| compound | symmetry | method | γ [mJ/(mol K²)] |
|---|---|---|---|
| CoFe3Mn2 | C2/m | PBEsol+DMFT | 49.578 |
| CoScSi | P4/nmm | PBEsol+DMFT | 5.328 |
| SrNiSiN | P4/nmm | PBEsol+DMFT | 3.084 |
| FeNi2Ta | P4/mmm | PBEsol+DMFT | 24.440 |